r2SCAN predicts that Ta₅Pt₃ (space group #65) has a minimum Ta–Pt interatomic distance of 2.77 Å and a smallest tantalum–tantalum separation d_min of 2.83 Å.
r2SCAN predicts that Ca₃AlN₃ (space group #63) has a hull distance of 97 meV per atom, an E_coh per atom of 4.57 eV per atom and a ρ_calc of 2.86 g/cm³. Experiment gives Ca3AlN3 (monoclinic, P21/c) a density of 2.993 g/cm³ (single crystal, calculated from X-ray cell).
r2SCAN predicts that Sr₃In₄Ge₄ (space group #71) has a number of electrons in occupied 5s states per In atom of 1.3, an occupied In 5s band center relative to the Fermi level of -5.28 eV, a number of electrons in occupied 5p states per In atom of 2.0, an occupied In 5p band center relative to the Fermi level of -3.71 eV, a number of electrons in occupied 4s states per Ge atom of 1.6 and an occupied Ge 4s band center relative to the Fermi level of -8.14 eV.
r²SCAN with HSE06 band edges predicts that the point defect Agᵢ in AgCu₃O₂ (space group #166) (growth conditions giving the lowest defect formation energy) has a formation energy (EF = Eg/2) of 1.12 eV.
r2SCAN predicts that YMgAuO3 (space group P63mc) has a total magnetic moment per atom of 0.00 Bohr magnetons per atom.
r2SCAN gives MnNp₂N₃ (space group #71) a minimum Mn–N interatomic distance of 1.89 Å and a minimum Np–N interatomic distance of 2.31 Å.
r²SCAN+SOC gives calcium peroxide (space group #71) an Eg (r2SCAN+SOC) of 2.57 eV.
r2SCAN predicts that RbSbB2O6 (space group Pmn21) has an average atomic basin volume of rubidium from Bader analysis of 25.6 Å³, an average atomic basin volume of antimony from Bader analysis of 8.4 Å³, an average atomic basin volume of boron from Bader analysis of 1.6 Å³ and an average atomic basin volume of oxygen from Bader analysis of 16.0 Å³.